We ran PBEsol on Hg2Cd2KP3 (space group R-3m) and found that its conventional cell volume (hexagonal axes) is 581.9 Å³ and its number of atoms in the cell is 24.